AgCoIn4Ni5Pd (No. 25)
functional: DFT-LDA
remark: another spin order may be lower
magnetic moment: 1.07 μB/formula unit

Sm2O2Se (P-3m1)
functional: r2SCAN meta-GGA
remark: 4f moments left out
total spin moment: 0.00 μB/formula unit

GeHg4S6 (No. 9)
functional: r2SCAN meta-GGA
net magnetic moment: 0.00 μB/formula unit

sodium tantalum oxide (NaTaO3) (No. 161)
functional: r²SCAN+rVV10
net moment per formula unit: 0.00 μB

TeV3 (No. 223)
functional: r2SCAN meta-GGA
total magnetic moment per formula unit: 0.00 μB

BCMn2O6 (No. 2)
functional: r2SCAN meta-GGA
total magnetic moment per formula unit: 0.00 μB

EuNi9Ge4 (I4/mcm)
functional: PBE+U
remark: other calculations of this phase find no net moment
magnetic moment: 7.04 μB/formula unit

Fe2Ni2PdPt3 (No. 25)
functional: TPSS
remark: another spin order may be lower
net moment: 9.40 μB/formula unit